DFT results

According to r2SCAN, quasi-harmonic to first order, cubic Ba2Tl2O3 in I213, #199 has an average linear CTE at 300 K (r2SCAN) of 22.2 ppm/K, a r2SCAN-calculated mean Grüneisen constant at 300 K of 1.84 and a r2SCAN thermal pressure coefficient at 300 K of 3.35 MPa/K.
At the r2SCAN, quasi-harmonic to first order level, CaSiP2 in P212121 shows an average linear CTE at 300 K (r2SCAN) of 8.3 ppm/K, an average linear thermal expansion coefficient from 300 to 1000 K calculated with r2SCAN of 9.2 ppm/K, a r2SCAN-calculated mean Grüneisen constant at 300 K of 0.88, a r2SCAN thermal pressure coefficient at 300 K of 1.45 MPa/K, a linear thermal expansion coefficient along the a axis at 300 K (r2SCAN) of 7.7 ppm/K and a linear thermal expansion coefficient along the b axis at 300 K (r2SCAN) of 9.6 ppm/K.
At the r2SCAN, quasi-harmonic to first order level, trigonal Be2CaP2 in P-3m1, #164 shows an average linear CTE at 300 K (r2SCAN) of 10.5 ppm/K, an average linear thermal expansion coefficient from 300 to 1000 K calculated with r2SCAN of 12.2 ppm/K and a r2SCAN-calculated mean Grüneisen constant at 300 K of 1.25.
At the r2SCAN, quasi-harmonic to first order level, hexagonal Al3Hf4 in P6/mmm, #191 shows an average linear CTE at 300 K (r2SCAN) of 7.8 ppm/K, an average linear thermal expansion coefficient from 300 to 1000 K calculated with r2SCAN of 8.2 ppm/K, a r2SCAN-calculated mean Grüneisen constant at 300 K of 1.39 and a r2SCAN thermal pressure coefficient at 300 K of 2.82 MPa/K.